DFT results

orthorhombic cesium titanium fluoride Cs2TiF5 in Pmmm by r2SCAN+U => largest sphere-integrated spin magnetic moment 0.71 μ_B
monoclinic intermetallic TiMnPd4 in C2/m by r²SCAN => largest sphere-integrated spin magnetic moment 4.01 μ_B
hexagonal intermetallic Ti6NiIn2 in P-62m by r²SCAN => largest sphere-integrated spin magnetic moment 1.15 μ_B
tetragonal chromium platinum nitride Cr3PtN in P-4m2 by r²SCAN => largest sphere-integrated spin magnetic moment 2.47 μ_B
orthorhombic strontium manganese boride SrMn2B6 in Immm by r²SCAN => largest sphere-integrated spin magnetic moment 2.28 μ_B
cubic intermetallic ZrCoIrIn in F-43m by r²SCAN => largest sphere-integrated spin magnetic moment 1.60 μ_B
monoclinic intermetallic NiCu in Cm by r²SCAN => largest sphere-integrated spin magnetic moment 0.58 μ_B
NiF2 in Pbcn by r2SCAN+U => largest sphere-integrated spin magnetic moment 1.75 μ_B, average spin splitting in the highest 1 eV of occupied states 0.036 eV, splitting between spin-up and spin-down bands averaged over the bottom 1 eV of empty states 0.031 eV, altermagnetic stabilisation energy, min E_other − min EAM 4.3 meV per magnetic atom [lab value: NiF2 (rutile, P42/mnm): ordered moment = 2 μB (for Ni)]
tetragonal magnesium titanium oxide MgTi2O4 in I41/a by r2SCAN+U => largest sphere-integrated spin magnetic moment 0.66 μ_B, altermagnetic stabilisation energy, min E_other − min EAM -2.3 meV per magnetic atom
Sr2YCu2FeO7 in Ima2 by r2SCAN+U => largest sphere-integrated spin magnetic moment 3.69 μ_B, average spin splitting in the highest 1 eV of occupied states 0.014 eV, splitting between spin-up and spin-down bands averaged over the bottom 1 eV of empty states 0.002 eV, altermagnetic stabilisation energy, min E_other − min EAM 2.8 meV per magnetic atom
triclinic C8H5Mn2NO8 in P-1 by r2SCAN+rVV10 => largest sphere-integrated spin magnetic moment 4.22 μ_B
monoclinic bismuth ruthenium oxide BiRuO4 in Pc by r²SCAN => largest sphere-integrated spin magnetic moment 1.20 μ_B, altermagnetic stabilisation energy, min E_other − min EAM -26 meV per magnetic atom
K2Cu2USe4 in C2/m by r2SCAN+rVV10 => largest sphere-integrated spin magnetic moment 2.04 μ_B
cubic intermetallic Ti6ZnIn in Pm-3 by r²SCAN => largest sphere-integrated spin magnetic moment 0.50 μ_B
orthorhombic intermetallic Mn2Rh3In in Cmmm by r²SCAN => largest sphere-integrated spin magnetic moment 3.96 μ_B
monoclinic cobalt tantalum telluride CoTaTe3 in P21/m by r2SCAN+rVV10 => largest sphere-integrated spin magnetic moment 1.60 μ_B
Nb2VPd9 in P4/mmm by r²SCAN => largest sphere-integrated spin magnetic moment 2.28 μ_B
Co2PaReO8 in Cmmm by r2SCAN+U => largest sphere-integrated spin magnetic moment 2.59 μ_B
tetragonal zirconium iron iridium silicide Zr2FeIr3Si4 in P-4m2 by r²SCAN => largest sphere-integrated spin magnetic moment 1.85 μ_B
tetragonal niobium oxide Nb4O5 in P42/nmc by r²SCAN => largest sphere-integrated spin magnetic moment 0.17 μ_B, altermagnetic stabilisation energy, min E_other − min EAM -4.3 meV per magnetic atom
orthorhombic intermetallic Cr6RhIr5 in Immm by r²SCAN => largest sphere-integrated spin magnetic moment 2.69 μ_B
orthorhombic potassium nickel vanadium selenide K2NiVSe4 in Fddd by r2SCAN+rVV10 => largest sphere-integrated spin magnetic moment 0.77 μ_B
Ba3MnRu2O9 in P-3m1 by r2SCAN+U => largest sphere-integrated spin magnetic moment 4.10 μ_B
monoclinic intermetallic CoGa in C2/m by r²SCAN => largest sphere-integrated spin magnetic moment 1.33 μ_B
triclinic LaNiO2(O2) in P-1 by r2SCAN+U => largest sphere-integrated spin magnetic moment 0.92 μ_B
hexagonal close-packed Eu by r²SCAN => largest sphere-integrated spin magnetic moment 7.36 μ_B [lab value: Eu (bcc, Im-3m): ordered moment = 5.9 μB (for Eu, neutron diffraction)]
LiNiF4 in C2/m by r2SCAN+U => largest sphere-integrated spin magnetic moment 0.94 μ_B
tetragonal AgCmSe2 in P-421m by r2SCAN+rVV10 => largest sphere-integrated spin magnetic moment 6.72 μ_B, altermagnetic stabilisation energy, min E_other − min EAM -5.3 meV per magnetic atom
orthorhombic intermetallic Ti2IrZn2 in Cmmm by r²SCAN => largest sphere-integrated spin magnetic moment 0.58 μ_B
cubic strontium iron ruthenium oxide Sr2FeRuO6 in Fm-3m by r2SCAN+U => largest sphere-integrated spin magnetic moment 3.92 μ_B
tetragonal lanthanum magnesium manganese carbide La2MgMnC in P4/mmm by r²SCAN => largest sphere-integrated spin magnetic moment 2.92 μ_B
La3Co3Ag in P63/m by r²SCAN => largest sphere-integrated spin magnetic moment 1.38 μ_B